DFT results

crystal; space group; functional; E_onset (α = 10 μm⁻¹) [eV]; optical reflectance for 589 nm light [%]; index of refraction n for 589 nm light; optical extinction coefficient at a wavelength of 589 nm; index of refraction n for 193 nm light; optical extinction coefficient at a wavelength of 193 nm
PdGeO3; C2/m; MVS; 4.182; 15.71; 2.291; 0.205; 1.639; 1.202